DFT results

HSE06 predicts that Mg2CdZnO4 [I-42m] has an electronic permittivity of 3.37, a refractive index of 1.84, a birefringence of 0.016, a reflectance below the gap of 0.087 and an electronic polarisability of 10.8 Å³ per formula unit. SCAN+rVV10 gives Ca₄Cd₂SbAsBi₂ [Cm] an electron effective mass of 0.06 electron masses. MS0 predicts that Ir2Te [P63/mmc] has a volume of 18.0 Å³ per atom. r2SCAN predicts that the (112̄4) surface of CaZnSn [P6₃/mmc] (top layer CaZnSn, then CaZnSn) has a tensile surface stress averaged over directions of 0.6 N/m. HSE06+SOC gives BaZn₂Sb₂ [Pnma] a undoped conductivity over relaxation time (300 K) of 0.59 ×10¹⁸ per Ω m s, a undoped conductivity over relaxation time (600 K) of 2.0 ×10¹⁸ per Ω m s and a undoped conductivity over relaxation time (900 K) of 4.0 ×10¹⁸ per Ω m s. r2SCAN predicts that the (116) surface of CaMnPt₆Al₂ [I4/mmm] has a surface energy of 1.40 J/m². r2SCAN+SOC gives holes in Sr₃YRhO₆ [R3̄c] (remark: The holes are so heavy that they may hop rather than move in bands, which the calculation assumes) a Seebeck coefficient at 300 K (doping 1e+18 per cm³) of 768 μV/K, a Seebeck coefficient at 300 K (doping 1e+19 per cm³) of 570 μV/K, a Seebeck coefficient at 300 K (doping 1e+20 per cm³) of 372 μV/K and a Seebeck coefficient at 300 K (doping 1e+21 per cm³) of 176 μV/K. r2SCAN predicts that Au8InGa2 [C2/m] has a reflectance (450 nm) of 69 %, a reflectance (550 nm) of 72 %, a reflectance (633 nm) of 73 % and a reflectance (650 nm) of 74 %. r2SCAN gives fluorite-type NiSi₂ (calculated at 600 K) a cubic forces at classical thermal displacements percent of harmonic of 22, a four phonon percent of heat carrying phonons scattering of 12 and a tunnelling percent of conductivity of 2. r2SCAN+rVV10 predicts that LiPd₂S₃ [R3̄m] has a distance to the next valence band of 0.38 eV. r2SCAN+rVV10 gives the (041) surface of Sc₃Te [Cmcm] a work function of 3.54 eV. r2SCAN gives CeAgAl3 [I4mm] a volume of 20.6 Å³ per atom. r2SCAN predicts that Ag₅AuSn [C2/c] has a volume of 18.8 Å³ per atom. SevenNet-l3i5+D3(BJ) (machine-learned potential) predicts that ordered Li₀.₅Na₀.₅Cl [I4̄2d] has a volume of 23.9 Å³ per atom. r2SCAN predicts that YFe4Sn6 [I-42m] has a formation energy of -0.02 eV per atom. PET-OMat-S (machine-learned potential) gives MgNiP [P4/nmm] a volume of 14.3 Å³ per atom. r2SCAN+U gives Sr₄MgFe₃O₁₂ [Im3̄m] (remark: metallic, and in good metals electrons carry most of the heat) a bulk over shear modulus of 1.55, a longitudinal sound speed of 7.03 km/s, a transverse sound speed of 4.14 km/s, a mean sound speed of 4.58 km/s, a Debye temperature of 605 K and a minimum lattice thermal conductivity of 1.7 W/(m K). r2SCAN+rVV10 with HSE06 band edges predicts that the tetragonal SnO₂(100)/trigonal SnSe₂(0001) interface has a valence offset (film less substrate) of -2.05 eV and a conduction offset (film less substrate) of -0.470 eV. r2SCAN+rVV10 predicts that Cs₆TeI₂Br₂ [C2/m] has a mean Bader charge (Cs) of 0.80 e, a mean Bader charge (Te) of -1.45 e, a mean Bader charge (I) of -0.83 e and a mean Bader charge (Br) of -0.84 e. r2SCAN gives LaIr [Cmcm] (remark: metallic, and in good metals electrons carry most of the heat) an electronic thermal conductivity by Wiedemann Franz at 300 K (PBEsol) of 23 W/(m K), a bulk over shear modulus of 4.01, a longitudinal sound speed of 3.29 km/s, a transverse sound speed of 1.42 km/s, a mean sound speed of 1.61 km/s, a Debye temperature of 166 K and a minimum lattice thermal conductivity of 0.41 W/(m K). r2SCAN predicts that La₂AgZn₇ [P4̄m2] has a resistivity times mean free path along worst axis of 20.1 ×10⁻¹⁶ Ω m². TASK gives C₈H₁₄O₄ [P1] ((010) plane strained biaxially by +1%) a calculated smallest direct gap of 6.169 eV. r2SCAN+rVV10 gives LaHICl [P6₃mc] a distance to the next valence band of 0.00 eV. r2SCAN predicts that a-HfO₂ with a crystalline Hf₃WC₄ metal gate, interfacial oxygen 4.5 nm⁻² (remark: a learned potential made the glass; this method failed its lab check) has an effective work function of 3.752 eV.